Simulation summary

Calculations on CsAsCl4 (No. 4) with a thermal average over PBEsol's bands (fitted to HSE06's) yield an electron conductivity mass m*c from the HSE06 band structure of 0.666 m0. Calculations on Ba3ZnO4 (No. 167) with a thermal average over PBEsol's bands (fitted to HSE06's) yield an electron conductivity mass m*c from the HSE06 band structure of 0.955 m0. With a thermal average over PBEsol's bands (fitted to HSE06's, with spin-orbit coupling), we obtain for tungstenite (tungsten disulfide) (No. 194) an electron conductivity mass m*c from the HSE06 band structure of 0.549 m0.